Q: What does r2SCAN give for tetragonal TiCaSrO4 (P4/nmm)?
A: The cell volume is 181.7 Å³ and the number of atoms in the cell is 14.

Q: What does GFN1-xTB (tight binding) give for trigonal W3S2Se4 (P3m1) (remark: doubtful: it relaxed to a cell whose proportions differ from the given one's by over 8%)?
A: The unit-cell volume is 167.9 Å³ and the number of formula units Z is 1.

Q: What does r2SCAN give for hexagonal PbNi2 (P6_3/mmc)?
A: The unit-cell volume is 88.02 Å³, the number of formula units Z is 2 and the volume per atom is 14.67 Å³.

Task: estimate the HSEsol result for trigonal SnZrScC (P-3m1).
Answer: volume of the unit cell (8 atoms) 141.0 Å³